First-principles data

| compound | space group | functional | V/N [Å³/atom] |
|---|---|---|---|
| Rb3BiO4 | R3c | r²SCAN | 22.1 |